crystal  space group  functional  result
Li-Hf-Zn-In compound Li₄Hf₂ZnIn₅  I4/mmm  r2SCAN+SOC  unit cell volume 447.3 Å³; number of atoms in the cell 24; volume per atom 18.64 Å³
tungsten molybdenum selenide WMoSe₄  R3m  r2SCAN+rVV10  unit cell volume (hexagonal axes) 372.2 Å³; number of formula units Z 3; volume per atom 20.68 Å³
cubic InN  -  DFT (PBE)  unit cell volume 130.8 Å³; number of formula units Z 4; volume per atom 16.34 Å³
lanthanum platinum antimonide LaPtSb  P6̄m2  DFT (PBEsol)  unit cell volume 74.03 Å³; number of atoms in the cell 3
nickel indium ruthenium oxide Ni₂InRuO₆  R3  r2SCAN+U  unit cell volume (hexagonal axes, Z = 3) 322.8 Å³; volume per atom 10.76 Å³
AlB₃N₂As₂  Pmm2  rVV10  unit cell volume 115.7 Å³; number of formula units Z 1
LiNi₂Ru₂CuSi₂  P4̄m2  r2SCAN meta-GGA  unit cell volume 91.04 Å³; number of formula units Z 1
Au-Zn compound AuZn  R3̄m  vdW-DF-cx  unit cell volume (hexagonal axes) 93.19 Å³; number of formula units Z 3